r2SCAN+D4 gives Sb2AsS2 [C2/m] a barrier to sliding of 6.13 meV/Å².
r²SCAN predicts that YAg6Al6 [Immm] has a states at the Fermi level per eV per atom of its element (Y 4d) of 0.70, a states at the Fermi level per eV per atom of its element (Ag 4d) of 0.050 and a states at the Fermi level per eV per atom of its element (Al 3p) of 0.25.
r2SCAN+rVV10 gives NaCeSeS [R3m] a computed band gap of 0.80 eV.
r2SCAN on a learned potential's paths gives Li migration by the interstitial mechanism in Li2O [Fm-3m] (charge: 1, path: the easiest) a migration barrier of 0.57 eV.
r²SCAN predicts that LiCd$_4$Ge$_5$O$_{14}$(OH) [P-1] has a field gradient Vzz (Li) of 0.126 ×10²¹ V/m², a field gradient's asymmetry (Li) of 0.26, a quadrupole coupling size (Li) of 0.121 MHz, a highest NQR line (Li) of 0.061 MHz, a field gradient Vzz (H) of 1.58 ×10²¹ V/m² and a field gradient's asymmetry (H) of 0.22.
HSE gives the P 2p3/2 photoelectron line of alpha-cadmium diphosphide a binding energy from the valence band top of 128.49 eV.
HSE06+D3(BJ) gives NbPt$_3$S$_3$Se$_5$ [P3m1] a volume of 19.0 Å³/atom.
GGA-PBEsol gives the neutral C interstitial ($\mathrm{C_{i}}$) in Cr$_5$B$_2$Ge [I4/mcm] (32-atom host supercell) a density of states within about 0.4 eV of the Fermi level of 0.981 states/eV per atom.
HSE06+SOC predicts that yttrium magnesium selenide (Y$_4$MgSe$_7$) [Cm] has a undoped conductivity over relaxation time (best conducting, 600 K) of 1.5e-05 ×10¹⁸ per Ω m s, a undoped conductivity over relaxation time (best conducting, 900 K) of 0.0020 ×10¹⁸ per Ω m s, a undoped conductivity over relaxation time (second, 600 K) of 1.3e-05 ×10¹⁸ per Ω m s, a undoped conductivity over relaxation time (second, 900 K) of 0.0015 ×10¹⁸ per Ω m s, a undoped conductivity over relaxation time (third, 600 K) of 9.7e-06 ×10¹⁸ per Ω m s and a undoped conductivity over relaxation time (third, 900 K) of 0.0012 ×10¹⁸ per Ω m s.
r²SCAN gives Pd4Ag2Au5 [P-1] a states at the Fermi level of 0.28 per eV per atom.
TPSS gives NbSiSb [P4/nmm] a density of states within about 0.4 eV of the Fermi level of 0.222 states/eV per atom.
r2SCAN+rVV10 gives orthorhombic Zn$_2$SnO$_4$(001) [spinel (100)] covered by C15 PrMg$_2$(100) a shortest distance across of 1.99 Å and an interface dipole of 0.01 eV.
r2SCAN+SOC gives Bi$_4$(Te$_2$O$_{10}$)(IO$_3$)$_2$Cl$_2$ [Cc] a r2SCAN gap with the coupling of 3.11 eV.
r²SCAN gives TiTa2Ir9 [P4/mmm] (remark: metallic, and in good metals electrons carry most of the heat) a bulk over shear modulus of 1.58, a longitudinal sound speed of 5.56 km/s, a transverse sound speed of 3.26 km/s, a mean sound speed of 3.61 km/s, a Debye temperature of 440 K and a minimum lattice thermal conductivity of 1.1 W/(m K).
r²SCAN predicts that barium scandium sulfide (BaSc$_{12}$S$_{14}$) [P4/mmm] has a density of 3.55 g/cm³, an energy above competing phases of 36 meV/atom, a cohesive energy of 5.54 eV/atom and a states at Fermi level of 0.31 per eV per atom.
r2SCAN+rVV10 predicts that C8H16CuN2O5 [Pmmn] has a magnetic moment of 0.00 μB/atom.
r2SCAN+U+rVV10 gives sodium lithium titanium bromide (NaLi$_2$TiBr$_6$) [P1] an electron density of states mass of 5.0 m_e, an effective density of conduction states at 300 K of 2.8e+20 per cm³, a distance to the next conduction band of its spin of 0.03 eV, a distance to the conduction bottom of the other spin of 0.68 eV, a hole mass of 4.9 m_e and a hole density of states mass of 3.6 m_e.
r2SCAN and r2SCAN+rVV10 gives MoO2(HPO4)·H2O [P21/m] (remark: has imaginary modes) an electronic permittivity of 2.89, a refractive index of 1.70, a birefringence of 0.171, a reflectance below the gap of 0.067, an electronic polarisability of 12.7 Å³ per formula unit and a highest polar longitudinal frequency of 3752 cm-1.
GGA-PBEsol predicts that LuAl intermetallic [Pm-3m] (-1.6% axial strain in the [001] direction) has a volume of 20.8 Å³/atom.
r2SCAN+rVV10 gives monolayer PtS2 on Cu3Au(111) a unrelaxed work of separation of 1.129 J/m², a spacing of 2.237 Å, a work function of the contact of 4.971 eV and a change of vacuum level on adding the sheet of 0.152 eV.
RPBE predicts that the (112) facet of γ''-NbNi$_3$ (slab: large) has an adsorption energy of C by RPBE of 2.38 eV, an adsorption energy of O by RPBE of -0.79 eV and an adsorption energy of C less that of O by RPBE of 3.17 eV.
HSE predicts that wurtz-stannite CZSiS (ε = +2.25% along [001], all other strain components zero) has a computed band gap of 2.61 eV. As measured, unstrained Cu2ZnSiS4 (orthorhombic, wurtzite-derived, Pmn21) has a band gap of 2.94 eV.
HSE06+SOC gives electrons in the conduction band of Ba$_2$Zn$_2$O$_2$TeSe [P3m1] a Seebeck coefficient at 600 K (doping 1e+18 per cm³) of -442 μV/K, a Seebeck coefficient at 600 K (doping 1e+19 per cm³) of -249 μV/K and a Seebeck coefficient at 600 K (doping 1e+20 per cm³) of -80 μV/K.
r2SCAN+rVV10 and r2SCAN predicts that copper gallium aluminum telluride (Cu$_2$GaAlTe$_4$) [I-4] has an elastic constant (C16) of -0.1 GPa.